Task: estimate the PBEsol result for VNi2Si3 (I-42d).
Answer: unit-cell volume 316.7 Å³ and number of atoms in the cell 24

Task: estimate the r2SCAN+D3(BJ) result for AlB5N5P (#156).
Answer: cell volume (Z = 1) 119.8 Å³

Task: estimate the PBEsol result for titanium vanadium germanide (Ti2VGe2) (#127).
Answer: unit cell volume (10 atoms) 149.6 Å³

Q: What does PBEsol give for Pd2Co3Pt2Ni intermetallic (#119)?
A: The cell volume (16 atoms) is 204.6 Å³.

Task: estimate the r2SCAN result for LaGa4 intermetallic (#139).
Answer: cell volume (Z = 2) 204.4 Å³ and volume per atom 20.44 Å³

Q: What does PBE give for Mg3Al (Pm-3m)?
A: The conventional cell volume (4 atoms) is 84.83 Å³.

Task: estimate the rev-vdW-DF2 result for RuTiAl intermetallic (#107).
Answer: unit-cell volume (6 atoms) 87.99 Å³

Q: What does r2SCAN give for YBi2O4Br (#123)?
A: The cell volume (8 atoms) is 139.3 Å³.

Task: estimate the r2SCAN result for ruthenium oxide (Ru3O4) (#227).
Answer: cell volume 644.0 Å³ and number of atoms in the cell 56

Q: What does PBE give for LaAuTe (P63/mmc)?
A: The cell volume V (6 atoms) is 170.2 Å³.

Q: What does PET-OMat-S (machine-learned potential) give for Fe4NiGa2 (C2/m)?
A: The unit cell volume (14 atoms) is 168.7 Å³ and the volume per atom is 12.05 Å³.

Q: What does r2SCAN+rVV10 give for orthorhombic BaGe2?
A: The cell volume is 718.6 Å³, the number of formula units Z is 8 and the volume per atom is 29.94 Å³.

Q: What does PBE give for gold nickel oxide (AuNiO2) (#194)?
A: The unit cell volume (8 atoms) is 93.81 Å³.

Q: What does LDA give for Ti3AlC (Pm-3m)?
A: The unit cell volume is 69.29 Å³ and the number of atoms in the cell is 5.

Q: What does r2SCAN give for NaLaNi intermetallic (#63)?
A: The unit-cell volume is 351.8 Å³ and the number of atoms in the cell is 12.

Task: estimate the r2SCAN result for BaSr2F6 (P-3m1).
Answer: volume of the unit cell 156.3 Å³ and number of atoms in the cell 9